First-principles data

FeNi7 in Fm-3m, cubic by r2SCAN with spin-orbit coupling in second variation -> r2SCAN orbital moment on the atom with the largest magnetic moment 0.046 μB
Sc3Fe8Al in R3m, rhombohedral by r2SCAN with spin-orbit coupling in second variation -> r2SCAN orbital moment on the atom with the largest magnetic moment 0.040 μB